Simulation summary

According to r2SCAN+rVV10, Tl2NbBr2Cl4 (space group No. 12) has a valence-band separation Ev1 − Ev2 within the VBM spin channel of 1.84 eV. At the HSE06+SOC level, free holes in GaAlTe3 (space group No. 9) shows a thermopower S with 1e+18 carriers/cm³ at 900 K of 615 uV/K, a thermopower S with 1e+19 carriers/cm³ at 900 K of 420 uV/K, a thermopower S with 1e+20 carriers/cm³ at 900 K of 237 uV/K and a thermopower S with 1e+21 carriers/cm³ at 900 K of 96 uV/K. At the r²SCAN level, CaPt3Ga4 (space group No. 123) shows a lightness (L*) of 85, a CIELAB a* of 0.00, a CIE 1976 b* coordinate of 17 and a chroma (C*ab) of 17. At the r²SCAN level, Hf2SnN (space group No. 160) shows a mean atoms-in-molecules (AIM) basin volume for Hf of 14.5 Å³, a mean atoms-in-molecules (AIM) basin volume for Sn of 25.5 Å³ and a mean atoms-in-molecules (AIM) basin volume for N of 11.9 Å³. At the r2SCAN+rVV10 with HSE06 band edges level, C16H13ClO2S (space group No. 2) shows a p-type pinning energy E_pin(p) − E_VBM of 1.10 eV. According to r²SCAN, LaRhPdSnAs (space group No. 129) (remark: metallic, and in good metals electrons carry most of the heat) has a Pugh ratio (K/G) of 3.48, a longitudinal speed of sound of 4.28 km s⁻¹, a transverse speed of sound of 1.95 km s⁻¹, an average sound velocity of 2.20 km s⁻¹, a Debye temperature TD of 238 K and a κ_min of 0.60 W/(m K). According to r2SCAN+rVV10, TiH2Se2 (space group No. 12) has a N_3d(EF) of Ti in states/(eV·Ti atom) of 0.47, a N_1s(EF) of H in states/(eV·H atom) of 0.00 and a N_4p(EF) of Se in states/(eV·Se atom) of 0.074. According to r2SCAN with HSE06 band edges, interstitial H in CaB4O7 (space group Pmn21) has an E(+1/−1) - E_VBM of 4.87 eV and an E_CBM - E(+1/−1) of 3.72 eV.